DFT results

Q: What does SevenNet-0 (machine-learned potential) give for rhombohedral CrF₆Pb [R3̄] (remark: doubtful: it relaxed to a cell whose proportions differ from the given one's by over 8%)?
A: The unit cell volume (hexagonal axes, Z = 3) is 431.3 Å³.